compound  symmetry  method  ΔH_f [eV per atom]
NaNiPaTe3  P21/m  r2SCAN+rVV10  -0.81
FeNb4Ta5  P4/mmm  r2SCAN  0.01